First-principles data

According to DFT (PBEsol), Al2Cu2NiRhTa2 in P-4m2 has a cell volume (8 atoms) of 110.4 Å³ and a volume per atom of 13.80 Å³. At the MACE-MPA-0 (machine-learned potential) level, Pb3MgS4 in Pm-3m shows a volume of the unit cell (Z = 1) of 203.7 Å³ and a volume per atom of 25.46 Å³. According to PET-MAD-S 1.6 (machine-learned potential), GeSc2Te4 in I-4m2 has a conventional cell volume (Z = 2) of 413.4 Å³. According to DFT (PBEsol), Sn3GeSe4 in Imma has a unit cell volume of 805.0 Å³, a number of atoms in the cell of 32 and a volume per atom of 25.16 Å³. According to HISS, Fe6SnSi in P4/mmm (remark: doubtful) has a conventional cell volume (8 atoms) of 107.3 Å³ and a volume per atom of 13.41 Å³. According to DFT (PBE), Ta2WC3 in I4/mmm has a unit cell volume (12 atoms) of 131.7 Å³. According to r2SCAN+rVV10, TlLiO2 in R-3m has a volume of the conventional unit cell (hexagonal axes) of 177.2 Å³, a number of atoms in the cell of 12 and a volume per atom of 14.77 Å³. At the PET-OMAD-S (machine-learned potential) level, rock-salt NbN shows a volume of the unit cell of 83.99 Å³ and a number of formula units Z of 4. According to DFT (r2SCAN), PdMgEr in P-62m has a unit cell volume (9 atoms) of 188.8 Å³. According to r2SCAN+rVV10, LaI3 in Cmcm has a cell volume V (16 atoms) of 625.0 Å³. According to PET-OMat-S (machine-learned potential), Cs3NaH4 in Pmmm has a unit-cell volume of 229.3 Å³, a number of formula units Z of 1 and a volume per atom of 28.66 Å³. According to DFT (r2SCAN), MgRh3Ca2 in R-3m has a unit cell volume (hexagonal axes) of 333.1 Å³ and a number of formula units Z of 3. According to hybrid DFT (HSE06), AlIn14Sb3As12 in P1 has a cell volume V (30 atoms) of 877.2 Å³. According to hybrid DFT (HSE06), IrMo2ReTa4 in Pmmm has a volume of the conventional unit cell (Z = 1) of 130.1 Å³. According to PET-OMat-S (machine-learned potential), AlGaIn2As4 in Pmm2 has a conventional cell volume (8 atoms) of 212.2 Å³. At the DFT (PBEsol) level, AlCuNBr in I2_12_12_1 shows a unit cell volume of 259.4 Å³ and a number of formula units Z of 4. According to DFT (PBEsol), Mg2SnGeSe6 in R3 has a unit cell volume (hexagonal axes) of 697.3 Å³ and a number of formula units Z of 3. According to DFT (PBE), ZrWN2O2 in Cm has a conventional cell volume (24 atoms) of 307.3 Å³. At the DFT (r2SCAN) level, K2TaRuO6 in Fm-3m (remark: not the ground state; doubtful: the cells may be in different spin or electronic states, so their differences needn't come from the stated change) shows a unit cell volume of 491.1 Å³ and a number of formula units Z of 4. At the DFT (r2SCAN) level, HgCuRa2 in Amm2 shows a unit cell volume (8 atoms) of 310.6 Å³. At the DFT (r2SCAN) level, IrScH3 in Cmcm shows a cell volume V (20 atoms) of 176.8 Å³. According to MACE-MPA-0 (machine-learned potential), CoTi3Hf3Sb2 in P-62m has a unit cell volume of 171.8 Å³, a number of atoms in the cell of 9 and a volume per atom of 19.08 Å³. At the DFT (r2SCAN) level, Na2Mg3Pb2 in P21/m shows a unit cell volume (14 atoms) of 363.2 Å³. According to DFT (PBEsol), CuPt-ordered GaInP2 has a unit-cell volume (hexagonal axes, 12 atoms) of 272.4 Å³ and a volume per atom of 22.70 Å³.